Calculated properties

| Formula | Symmetry | Case | Theory | Constant-volume heat capacity C_V at 298 K (MLIP, harmonic approximation) [J/(mol K)] |
|---|---|---|---|---|
| Sc3Sn4B | P2/c | - | PET-MAD, harmonic, at constant volume, on a structure that the potential relaxed and DFT didn't | 181.6 |
| HfZrN | P3m1 | - | a learned potential, harmonic, at constant volume, without any electrons' part, on a structure that the potential relaxed and DFT didn't | 63.6 |
| BaPdAl2O5 | C2, No. 5 | - | PET-MAD, harmonic, at constant volume, on a structure that the potential relaxed and DFT didn't | 162.9 |
| La2YTa2SbO12 | C2/c, No. 15 | - | a learned potential, harmonic, at constant volume, on a structure that the potential relaxed and DFT didn't | 342 |
| SrV4O9 | P4/n, No. 85 | element: Sr | a learned potential, harmonic, at constant volume, without any electrons' part, on a structure that the potential relaxed and DFT didn't | 253 |
| InGeSb | P3, No. 143 | - | a learned potential, harmonic, at constant volume, without any electrons' part, on a structure that the potential relaxed and DFT didn't | 71.1 |
| Ca2(O2)F2 | P63/mmc | - | a learned potential, harmonic, at constant volume, without any electrons' part, on a structure that the potential relaxed and DFT didn't | 126.6 |
| Hf4NiSi | I422, No. 97 | - | a learned potential, harmonic, at constant volume, without any electrons' part, on a structure that the potential relaxed and DFT didn't | 141.6 |